Simulation summary

Formula & Space group & Case & Method & Adsorption energy of O by HSE06 [eV] & Adsorption energy of S by HSE06 [eV] & Adsorption energy of O less that of S by HSE06 [eV] \\
\hline
Sc10Se19 & P42/n & (111) surface & the study of adsorption in HSE06 (starting from r2SCAN+rVV10's structures) & 0.00 & 0.33 & -0.32 \\